## FeTiTe2 (P-3m1)
DFT-r2SCAN results
volume of the unit cell: 89.76 Å³
number of atoms in the cell: 4
volume per atom: 22.44 Å³

## CrVF7 (P-1)
r²SCAN+U+rVV10 results
volume of the conventional unit cell: 445.3 Å³
number of atoms in the cell: 36

## tetragonal Fe2CoB2 (#127)
DFT-r2SCAN results
cell volume: 86.40 Å³
number of atoms in the cell: 10
volume per atom: 8.640 Å³

## orthorhombic Ni3Cu3Sn2 (#38)
MACE-MPA-0 (machine-learned potential) results
unit cell volume: 218.1 Å³
number of formula units Z: 2

## monoclinic PdPt (#12)
rVV10 results
unit cell volume: 127.8 Å³
number of formula units Z: 4

## orthorhombic Rb2PdSe2 (#71)
DFT-r2SCAN results
conventional cell volume (10 atoms): 296.1 Å³

## ZnCr2O4 (Fd-3m)
DFT-HSE06 results
cell volume V: 576.2 Å³
number of formula units Z: 8

## orthorhombic Ti3Mo5 (#69)
DFT-PBEsol results
cell volume (Z = 4): 490.2 Å³

## trigonal SnGe15 (#156)
DFT-PBEsol results
conventional cell volume: 378.2 Å³
number of formula units Z: 1

## rhombohedral GaS (#166)
PBE+D3(BJ) results
volume of the conventional unit cell (hexagonal axes): 261.4 Å³
number of atoms in the cell: 12
volume per atom: 21.78 Å³

## Cs2AgBiCl6 double perovskite
SevenNet-0 (machine-learned potential) results
cell volume: 1316 Å³
number of atoms in the cell: 40

## rhombohedral K3Ca3IO8 (#166)
DFT-r2SCAN results
volume of the unit cell (hexagonal axes, 45 atoms): 756.9 Å³

## tetragonal Mg3Au4Ga (#123)
DFT-PBEsol results
cell volume V (8 atoms): 137.2 Å³

## Hf2VS2Se4 (P3m1)
rev-vdW-DF2 results
cell volume V (9 atoms): 200.5 Å³

## cubic TiTaWMo (#216)
DFT-r2SCAN results
cell volume: 260.5 Å³
number of atoms in the cell: 16

## TlSr5Zn12O18 (Pm)
HSEsol results
unit-cell volume: 868.3 Å³
number of formula units Z: 2